Nb2Ru6B(111) surface (space group Fm-3m, cubic); r2SCAN+rVV10; specific surface energy: 3.23 J m-2
Ca2Ni17 (space group R-3m, rhombohedral); r2SCAN; calcium electric field gradient (Vzz): 1.11 ×10²¹ V/m²; EFG asymmetry parameter η at the Ca site: 0.00; Ca NQCC (absolute value): 1.10 MHz; Ca NQR frequency ν_NQR (highest line): 0.235 MHz
SrLa2O4 (space group I4/mmm); r2SCAN; ρ: 5.53 g/cm^3; decomposition energy (negative if stable): 508 meV per atom; E_coh: 5.98 eV per atom
Ga7AlSb8 (space group F-43m), Ga vacancy, site 4a at 0 0 0; HSE06 (remark: further charges may be stable); acceptor ionization energy (0/-1): 0.02 eV; (0/-1) defect level below the bottom of the conduction band: 0.91 eV; (-1/-3) defect level above the top of the valence band: 0.65 eV; (-1/-3) defect level below the bottom of the conduction band: 0.28 eV
HfMn3 (space group P3m1); r2SCAN; average Bader charge of Hf: 1.20 e; average Bader charge of Mn: -0.40 e
BaBiBSe4 (space group P21/m); r2SCAN+rVV10 shifted to the HSE06 gap; RI (long-wavelength limit): 2.97; high-frequency relative permittivity: 8.85; n at 589 nm: 3.51; long-wavelength Δn: 0.072; birefringence at 589 nm: 0.342; direct absorption edge (α = 1 μm⁻¹): 2.20 eV
MoO2(100) (P4_2/mnm)/Ca3BiN(110) (Pm-3m); r2SCAN+rVV10; d_min (film–substrate): 2.27 angstrom
In3Al2P2As3 (space group Imm2, orthorhombic), sheared by +4.5% between the [100] and [001] axes; MACE-MPA-0 (machine-learned potential) (remark: without LO-TO splitting); maximum zone-center phonon frequency (no LO-TO splitting): 381 cm^-1
GdF3 (gadolinium(III) fluoride) (space group P6_3/m, hexagonal); HSE06+BSE (remark: doubtful); binding energy of the lowest Q = 0 exciton: 2.384 eV; photon energy of the first optically allowed exciton resonance: 7.882 eV; refractive index at 589 nm including excitonic effects: 1.520 [lab value: GdF3 (Pnma): refractive index 1.586 (at 589 nm, middle principal value)]
Hg3Zn5S6Se2 (space group P3m1, trigonal), (0001) plane strained biaxially by -1.6%; optPBE-vdW; total energy per atom referenced to zero strain: 3.932 meV per atom; ⟨σ∥⟩ (tension positive): -1.563 GPa
CuB2O4 (space group I-42d); revPBE+D3 (remark: in its own antiferromagnetic order); magnetic moment: 0.00 μ_B/atom
quartz-type boron orthophosphate, hole transport; r2SCAN with spin–orbit coupling; thermoelectric power (TEP) at 300 K with doping of 1e+18 per cubic centimetre: 760 uV/K; thermoelectric power (TEP) at 300 K with doping of 1e+19 per cubic centimetre: 562 uV/K; thermoelectric power (TEP) at 300 K with doping of 1e+20 per cubic centimetre: 366 uV/K; thermoelectric power (TEP) at 300 K with doping of 1e+21 per cubic centimetre: 184 uV/K
HfTiS4 (space group P-3m1, trigonal); r2SCAN+D3(BJ); volume per atom: 20.7 Å³/atom
K7LiSi8 (space group Pa-3, cubic); HSE06; calculated smallest direct gap: 2.35 eV
Ta4WRu (space group P4/mmm, tetragonal); optB88-vdW; mean density of states in a window of roughly ±0.2 eV centred on EF: 0.502 states/eV per atom
Ta2VRh (space group Fm-3m, cubic); revTPSS; magnetic moment: 0.00 μ_B/atom